DFT results

SrCo2O4 (Ama2, No. 40) / r2SCAN+U / net moment 0.00 μB per atom
BaPtBi (P63/mmc, No. 194) / r2SCAN+rVV10 (remark: the magnetic order is undecided) / net moment 0.09 μB per atom
Rb2AuF4 (C2/c, No. 15) / r2SCAN meta-GGA / net moment 0.14 μB per atom
Re2Co21B6 (Fm-3m) / r2SCAN meta-GGA (remark: the magnetic order is undecided) / net moment 0.82 μB per atom
LuHfN2Br (R-3m, No. 166) / r2SCAN+rVV10 / net moment 0.00 μB per atom
KCuS (Cmcm, No. 63) / r2SCAN meta-GGA / net moment 0.00 μB per atom
Ba2SrMoO6 (Fm-3m, No. 225) / r2SCAN meta-GGA / net moment 0.00 μB per atom
AgPd2S3 (P-3m1) / r2SCAN meta-GGA / net moment 0.00 μB per atom
Zr3CCl4 (P3m1) / vdW-DF3-opt2 / net moment 0.00 μB per atom
zinc-blende GaP (F-43m) / r2SCAN+D4 / net moment 0.00 μB per atom
ThTaN3 (R-3c, No. 167) / r2SCAN meta-GGA / net moment 0.00 μB per atom
CaMg4Pb2Ge (R-3m, No. 166) / r2SCAN meta-GGA / net moment 0.00 μB per atom
Pd3Tl2Se2 (R-3m, No. 166) / DFT (PBE) / net moment 0.00 μB per atom
CsTlCl2 (Fm-3m, No. 225) / HSEsol / net moment 0.00 μB per atom
LiLuGa4 (P-6m2, No. 187) / r2SCAN meta-GGA / net moment 0.00 μB per atom
LiNi4O5 (I4/m, No. 87) / r2SCAN meta-GGA / net moment 0.00 μB per atom
Zn3WN4 (P63mc, No. 186) / r2SCAN meta-GGA / net moment 0.00 μB per atom
LuBiWO6 (C2/m, No. 12) / HSE06 hybrid DFT / net moment 0.00 μB per atom
PdAsP (P213) / r2SCAN meta-GGA / net moment 0.00 μB per atom
Li2NiF4 (Pbam, No. 55) / r2SCAN+U (remark: the magnetic order is undecided) / net moment 0.00 μB per atom
AgHg2SbI2 (I-42d) / r2SCAN meta-GGA / net moment 0.00 μB per atom
NdNi4Tl (F-43m) / r2SCAN meta-GGA (remark: 4f moments left out) / net moment 0.00 μB per atom
WRhCo2 (P4/mmm, No. 123), fixed TaRhCo2 cell / DFT (PBE) / net moment 0.18 μB per atom
Rb4Ti3Si4O16 (R3m) / r2SCAN meta-GGA / net moment 0.00 μB per atom